Crystal  Space group  Theory  MLIP-predicted lowest ω_opt(Γ) (< 0 if imaginary) [cm⁻¹]  Highest Γ-point phonon frequency without LO-TO splitting (machine-learning potential) [cm⁻¹]  Minimum phonon frequency over cell-doubling q-points with a machine-learned interatomic potential (negative values denote imaginary frequencies) [cm⁻¹]  Frequency of the most unstable phonon mode with a machine-learned interatomic potential (negative, or 0 if all modes are stable) [cm⁻¹]  Maximum phonon frequency (machine-learning potential) [cm⁻¹]  ⟨ωph⟩ (ML potential) [cm⁻¹]
Cr2 Se5 Sn1  Cmc2_1  PET-OMat, harmonic, on a structure that the potential relaxed and DFT didn't  33  262  23  0  262  147
yttrium molybdate (Y2Mo3O12)  R-3c  a learned potential, harmonic, on a structure that the potential relaxed and DFT didn't  21  996  13  0  1000  370
Au1 Bi4 Ni1 Sn2  C2/m  PET-MAD, harmonic, on a structure that the potential relaxed and DFT didn't  3  238  1  0  239  96